Computed values

r2SCAN with HSE06 band edges gives H_i in Al4GeO8 (space group C2/m) (in the growth that favours it most) a formation energy with Fermi level at valence band top (charge +1) of -2.08 eV and a formation energy with Fermi level at valence band top (charge -1) of 6.88 eV.
PBEsol gives Ag2Rh3Sb (space group P-3m1) (-2.4% biaxial strain in the (0001) plane) a lowest optical phonon at the zone centre (negative if imaginary) of 89.84 cm⁻¹.